Simulation summary

r²SCAN run on NbMoW2 (Imm2) finished: unit cell volume = 260.4 Å³, number of atoms in the cell = 16
r²SCAN run on NbTiMn4 (F-43m) (remark: doubtful) finished: cell volume (24 atoms) = 322.1 Å³, volume per atom = 13.42 Å³
r2SCAN+rVV10 run on Tl3In(PO4)4 (P2/m) finished: volume of the conventional unit cell = 304.3 Å³, number of formula units Z = 1
r²SCAN run on KCuO (I4/mmm) finished: conventional cell volume (24 atoms) = 469.0 Å³